DFT results

At the MVS level, monoclinic K₃CeAs₂S₈ (space group #14) (keeping the K₃CeP₂S₈ lattice) shows a largest spin moment on one atom of 1.053 μB.